First-principles data

Within GGA-PBEsol, TiTa₂Nb₆ (P-31m, #162) is found to have a conventional cell volume (9 atoms) of 156.2 Å³.